{"compound": "Cu₈In₂Zn", "space_group": "Immm", "method": "r2SCAN", "In 5p electron count per atom (filled states)": 2.6, "normalized first moment of the occupied In 5p projected density of states about E_F [eV]": -3.63}
{"compound": "scheelite O₄SrW", "method": "r2SCAN", "W 5d electron count per atom (filled states)": 3.1, "barycentre of the filled part of the W 5d band referenced to the valence band edge E_v [eV]": -3.47, "O 2p electron count per atom (filled states)": 4.9, "barycentre of the filled part of the O 2p band referenced to the valence band edge E_v [eV]": -1.87}
{"compound": "Ge₄Ir₂La₃Pt₂", "space_group": "Immm", "method": "r2SCAN", "La 5d electron count per atom (filled states)": 2.0, "normalized first moment of the occupied La 5d projected density of states about E_F [eV]": -2.83, "La 4f electron count per atom (filled states)": 0.2, "normalized first moment of the occupied La 4f projected density of states about E_F [eV]": -2.06, "Ir 5d electron count per atom (filled states)": 8.0, "normalized first moment of the occupied Ir 5d projected density of states about E_F [eV]": -3.23}
{"compound": "Ga₂Ge₃Sr₂", "space_group": "Cmcm", "method": "r2SCAN", "Ge 4p electron count per atom (filled states)": 3.1, "normalized first moment of the occupied Ge 4p projected density of states about E_F [eV]": -2.96}
{"compound": "Sc2MgH2", "space_group": "I4/mmm", "method": "r2SCAN", "Sc 3d electron count per atom (filled states)": 2.1, "normalized first moment of the occupied Sc 3d projected density of states about E_F [eV]": -1.92, "H 1s electron count per atom (filled states)": 1.3, "normalized first moment of the occupied H 1s projected density of states about E_F [eV]": -5.90}
{"compound": "Ga₂Sc₈Si", "space_group": "C2/m", "method": "r2SCAN", "Sc 3d electron count per atom (filled states)": 1.9, "normalized first moment of the occupied Sc 3d projected density of states about E_F [eV]": -1.25, "Ga 4s electron count per atom (filled states)": 1.3, "normalized first moment of the occupied Ga 4s projected density of states about E_F [eV]": -6.58, "Ga 4p electron count per atom (filled states)": 2.9, "normalized first moment of the occupied Ga 4p projected density of states about E_F [eV]": -2.00}
{"compound": "Cl₆GaRb₂Y", "space_group": "R-3", "method": "r2SCAN+rVV10", "Rb 4p electron count per atom (filled states)": 6.0, "barycentre of the filled part of the Rb 4p band referenced to the valence band edge E_v [eV]": -9.93, "Y 4d electron count per atom (filled states)": 1.7, "Ga 4s electron count per atom (filled states)": 1.9, "barycentre of the filled part of the Ga 4s band referenced to the valence band edge E_v [eV]": -2.44, "Ga 4p electron count per atom (filled states)": 0.9}
{"compound": "CuF₁₂Rb₂Zn₃", "space_group": "P2₁/m", "method": "r2SCAN", "Rb 4p electron count per atom (filled states)": 6.0, "normalized first moment of the occupied Rb 4p projected density of states about E_F [eV]": -7.86, "Cu 3d electron count per atom (filled states)": 8.7, "normalized first moment of the occupied Cu 3d projected density of states about E_F [eV]": -3.63, "Zn 3d electron count per atom (filled states)": 9.8, "normalized first moment of the occupied Zn 3d projected density of states about E_F [eV]": -3.67}
{"compound": "VZnGa", "space_group": "P4/nmm", "method": "r2SCAN", "V 3d electron count per atom (filled states)": 4.0, "normalized first moment of the occupied V 3d projected density of states about E_F [eV]": -1.32, "Zn 3d electron count per atom (filled states)": 10, "normalized first moment of the occupied Zn 3d projected density of states about E_F [eV]": -7.77, "Ga 4s electron count per atom (filled states)": 1.3, "normalized first moment of the occupied Ga 4s projected density of states about E_F [eV]": -6.81}
{"compound": "Ca₂O₃V", "space_group": "P-3m1", "method": "r2SCAN+U", "V 3d electron count per atom (filled states)": 3.5, "barycentre of the filled part of the V 3d band referenced to the valence band edge E_v [eV]": -1.18, "O 2p electron count per atom (filled states)": 5.3, "barycentre of the filled part of the O 2p band referenced to the valence band edge E_v [eV]": -4.11}
{"compound": "In₄IrLa₂Rh", "space_group": "Amm2", "method": "r2SCAN", "Ir 5d electron count per atom (filled states)": 8.1, "normalized first moment of the occupied Ir 5d projected density of states about E_F [eV]": -2.54, "In 5s electron count per atom (filled states)": 1.1, "normalized first moment of the occupied In 5s projected density of states about E_F [eV]": -6.15, "In 5p electron count per atom (filled states)": 2.0, "normalized first moment of the occupied In 5p projected density of states about E_F [eV]": -2.91}
{"compound": "LaCu4In", "space_group": "F-43m", "method": "r2SCAN", "In 5s electron count per atom (filled states)": 1.2, "barycentre of the filled part of the In 5s band referenced to the valence band edge E_v [eV]": -5.79, "In 5p electron count per atom (filled states)": 2.5, "barycentre of the filled part of the In 5p band referenced to the valence band edge E_v [eV]": -2.42}
{"compound": "AgPd4Te8", "space_group": "F-43m", "method": "r2SCAN+rVV10", "Ag 4d electron count per atom (filled states)": 9.8, "normalized first moment of the occupied Ag 4d projected density of states about E_F [eV]": -4.98, "Pd 4d electron count per atom (filled states)": 9.1, "normalized first moment of the occupied Pd 4d projected density of states about E_F [eV]": -4.09, "Te 5s electron count per atom (filled states)": 1.8, "normalized first moment of the occupied Te 5s projected density of states about E_F [eV]": -11.74}
{"compound": "BaP₂", "space_group": "Pc", "method": "r2SCAN+rVV10", "Ba 5p electron count per atom (filled states)": 6.0, "barycentre of the filled part of the Ba 5p band referenced to the valence band edge E_v [eV]": -13.49, "P 3p electron count per atom (filled states)": 4.0, "barycentre of the filled part of the P 3p band referenced to the valence band edge E_v [eV]": -3.23}
{"compound": "CrGe₃Pr", "space_group": "P6₃/mmc", "method": "r2SCAN", "Ge 4p electron count per atom (filled states)": 2.8, "normalized first moment of the occupied Ge 4p projected density of states about E_F [eV]": -3.58}
{"compound": "CeRh₆Si₄", "space_group": "P-6m2", "method": "r2SCAN", "Si 3p electron count per atom (filled states)": 2.6, "normalized first moment of the occupied Si 3p projected density of states about E_F [eV]": -4.40}
{"compound": "Y2PtAgGa4", "space_group": "Amm2", "method": "r2SCAN", "Y 4d electron count per atom (filled states)": 2.1, "normalized first moment of the occupied Y 4d projected density of states about E_F [eV]": -2.66, "Pt 5d electron count per atom (filled states)": 8.9, "normalized first moment of the occupied Pt 5d projected density of states about E_F [eV]": -3.70, "Ag 4d electron count per atom (filled states)": 9.6, "normalized first moment of the occupied Ag 4d projected density of states about E_F [eV]": -5.78}
{"compound": "Cu₃Rh₄", "space_group": "I4/mmm", "method": "r2SCAN", "Rh 4d electron count per atom (filled states)": 8.2, "normalized first moment of the occupied Rh 4d projected density of states about E_F [eV]": -2.95, "Cu 3d electron count per atom (filled states)": 9.7, "normalized first moment of the occupied Cu 3d projected density of states about E_F [eV]": -2.72}
{"compound": "LaCoGaN", "space_group": "P4/nmm", "method": "r2SCAN", "La 5d electron count per atom (filled states)": 1.7, "normalized first moment of the occupied La 5d projected density of states about E_F [eV]": -2.76, "La 4f electron count per atom (filled states)": 0.2, "normalized first moment of the occupied La 4f projected density of states about E_F [eV]": -2.25, "Co 3d electron count per atom (filled states)": 7.8, "normalized first moment of the occupied Co 3d projected density of states about E_F [eV]": -1.72}
{"compound": "GeIrMgO₆", "space_group": "P-31c", "method": "r2SCAN", "O 2p electron count per atom (filled states)": 4.9, "barycentre of the filled part of the O 2p band referenced to the valence band edge E_v [eV]": -3.38}
{"compound": "Ba₇F₈In₂Se₆", "space_group": "C2/m", "method": "r2SCAN", "Se 4p electron count per atom (filled states)": 5.0, "barycentre of the filled part of the Se 4p band referenced to the valence band edge E_v [eV]": -1.33, "F 2p electron count per atom (filled states)": 5.8, "barycentre of the filled part of the F 2p band referenced to the valence band edge E_v [eV]": -4.03}
{"compound": "In₁₀RhS₁₀", "space_group": "Pbam", "method": "r2SCAN+rVV10", "In 5s electron count per atom (filled states)": 1.1, "normalized first moment of the occupied In 5s projected density of states about E_F [eV]": -5.05, "In 5p electron count per atom (filled states)": 1.5, "Rh 4d electron count per atom (filled states)": 8.4, "normalized first moment of the occupied Rh 4d projected density of states about E_F [eV]": -1.94, "S 3p electron count per atom (filled states)": 4.6}
{"compound": "AuBiCu", "space_group": "P-3m1", "method": "r2SCAN+rVV10", "Bi 6p electron count per atom (filled states)": 3.3, "normalized first moment of the occupied Bi 6p projected density of states about E_F [eV]": -2.94}
{"compound": "NbNiPZr", "space_group": "P2₁/m", "method": "r2SCAN", "P 3p electron count per atom (filled states)": 3.7, "normalized first moment of the occupied P 3p projected density of states about E_F [eV]": -4.60}